Computed values

r2SCAN+U, an upper bound gives LiMnF₃ (P3c1, No. 158) a stabilisation energy of the polar phase relative to the non-polar reference of -15.1 meV atom⁻¹ and an energy barrier for polarization reversal of 96.4 meV atom⁻¹.